DFT results

crystal & symmetry & system & theory & remark & result \\
\hline
Ca7AlRu16O48 & Cm, #8 & - & r²SCAN & the magnetic order is undecided & max. atomic moment 1.43 μB; saturation magnetization 0.15 T; energy of the lowest non-ferromagnetic order relative to the ferromagnetic state -117 meV per magnetic atom \\
Mg3Ni5O8 & R-3m & - & r2SCAN+U & - & net magnetization 0.38 μB/atom \\
Ta2NbMoSe8 & P-6m2 & Bi substituting for Ta, 25% Bi & rVV10 & - & DOS within ~0.4 eV of EF 0.565 states/eV per atom \\
BaCe2ZnS5(101) surface & I4/mcm, #140 & top layer a half layer of S, then S and Ce, from the bulk band edges & r²SCAN & - & surface electron affinity χ 4.23 eV \\
SrAg2GaS4 & - & (100) film, about 10 Å thick (on the ordered crystal's own axes), with Te for the outermost S & HSE06 & - & vacuum work function 6.02 eV \\
ZnIn2SnAs4 & I-42m, #121 & at 600 K & r2SCAN+rVV10 & - & 50% quantile of the κL-weighted phonon frequency distribution 35 cm-1; 90% quantile of the κL-weighted phonon frequency distribution 86 cm-1 \\
BaCuB2O5 & C2 & - & HSE06+D3 & - & theoretical energy band gap 4.00 eV \\
In2BiSbS6 & Pmn21, #31 & - & SOGGA & - & formation energy referenced to the Pnma phases of InSbS3 and InBiS3 2.056 meV atom⁻¹ \\
ErCuS2 & Pnma, #62 & V(Er) defect, in the growth that favours it most & r2SCAN with HSE06 band edges & - & defect formation energy ΔHD,q (q = -3, EF = EV) 4.93 eV \\
Au3GaSn & C2/m, #12 & - & r²SCAN & - & width of the hyperbolic frequency range 0.00 eV; average interband dielectric loss factor ε″ over the 800–2500 nm band 68 \\
Ag3PSe4 & Pmn21 & - & r2SCAN with spin–orbit coupling & The undoped crystal's own electrons and holes change the coefficient by 10 μV/K or more up to 10¹⁹ per cm³ at 900 K, and the second set's often at heavier doping and lower temperature too. Those values hang on the gap, and on giving electrons and holes the same relaxation time. r2SCAN usually makes a gap too narrow. HSE06 gives these bands a gap of 1.40 eV & intrinsic σ/τ at 600 K 0.0021 ×10¹⁸ per Ω m s; intrinsic σ/τ at 900 K 0.054 ×10¹⁸ per Ω m s \\
Ca3SiH2 & Cmcm, #63 & - & r²SCAN & - & formation enthalpy -0.58 eV/atom \\
K2RhPu3O12 & P1, #1 & - & r2SCAN+U & - & magnetic moment on the rhodium atom -0.18 μB \\
Na2Zn2O3 & P21/c, #14 & - & r²SCAN & - & pressure coefficient of the band gap dE_g/dP 24.0 meV/GPa; theoretical band-gap deformation potential dE_g/d ln V -1.95 eV; theoretical volume deformation potential of the minimum direct band gap -1.95 eV; bulk modulus B 81.1 GPa \\
Pb2SnI6 & C2/m, #12 & - & rVV10 & - & CBM effective mass 0.31 m₀ \\
K2AgCuF6 & I4/mmm, #139 & Cu(i)[0] defect, 30-atom cell & PBEsol & - & DOS within ~0.4 eV of EF 0.349 states/eV per atom \\